Calculated properties

PET-MAD-S 1.6 (machine-learned potential) run on ScHfN2 (space group No. 166) finished: elastic stiffness coefficient c44 = 176.1 GPa, polycrystalline Poisson's ratio ν (Hill average) = 0.202, v_L (polycrystal) = 6.960 km s⁻¹, polycrystalline shear wave velocity = 4.252 km s⁻¹, elastic Debye temperature θ_D = 619.4 K
r2SCAN run on Hf2AuZn2 (space group No. 127) finished: unscreened free-carrier plasma energy ħω_p = 3.09 eV, smallest eigenvalue of the unscreened plasma frequency tensor = 2.33 eV, lowest plasmon energy = 14.59 eV, opaque-surface solar absorptance α_sol = 47 %, luminous transmittance T_lum for a 10 nm thin film = 22 %, hyperbolic spectral bandwidth Δ(ħω) = 0.00 eV